Computed values

Q: What does r2SCAN+rVV10 give for AcCe2K3Se6 (C2/m)?
A: The mean Bader charge (K) is 0.80 e, the mean Bader charge (Ce) is 1.82 e, the mean Bader charge (Ac) is 1.99 e and the mean Bader charge (Se) is -1.34 e.

Task: estimate the GGA-PBEsol result for PbThK2SeS3 (Pm).
Answer: lowest optical phonon at the zone centre (negative if imaginary) 45.89 cm⁻¹, mean electronic relative permittivity 5.802 and long-wavelength refractive index (mean over directions) 2.409

Task: estimate the r²SCAN result for Co4FeMn3 (P4/mmm).
Answer: unscreened plasma energy of free electrons 4.10 eV, sunlight absorbed by an opaque piece 43 %, daylight through a 10 nm film 21 % and mean interband ε2 from 800 to 2500 nm 30

Task: estimate the HSE result for La2Sr2O5 (Cmce).
Answer: electronic permittivity 3.99, lowest optical vibration at Γ 59 cm⁻¹ and highest vibration at Γ, with the longitudinal shift 563 cm⁻¹

Task: estimate the HSE06+SOC result for Bi2MgBa2 (Ibam).
Answer: undoped carriers of each sign (300 K) 6.1e+14 per cm³, undoped carriers of each sign (600 K) 3e+17 per cm³ and undoped carriers of each sign (900 K) 3.5e+18 per cm³

Q: What does r2SCAN+rVV10 give for PuCa2TlBr8 (P2/m)?
A: The site moments (Pu) is 4.80 μB.

Task: estimate the r2SCAN with HSE06 band edges result for Fe replacing Cu (Fe(Cu)) in Al2GaCu3Se6 (C2) (on the 2a site, fractional coordinates 0, 0, 0).
Answer: emission width at 300 K (hole capture at charge 0) 0.22 eV

Task: estimate the r²SCAN result for GaPdHf4 (P4/mcc).
Answer: states at Fermi level with spin-orbit coupling 0.67 per eV per atom

Task: estimate the rMS-RPBEl result for a neutral vacancy on the In sublattice (V(In)) (next to 3 N and 1 P) in Al2In2NP3 (P3m1) (32-site supercell) (remark: doubtful: the moment doesn't fit the electron count, so bands are partly filled on this k-mesh).
Answer: net spin moment of the cell 1.465 μB and largest spin moment on one atom 0.461 μB

Task: estimate the r²SCAN result for Pt2Pd3 (I4/mmm).
Answer: permittivity at 633 nm (ε1) -21 and permittivity at 633 nm (ε2) 20

Task: estimate the r2SCAN+U result for cubic Mn7PbO12.
Answer: bulk modulus 196 GPa

Task: estimate the HISS+SOC result for Ru3NbB (Pm-3m).
Answer: calculated band gap 0.00 eV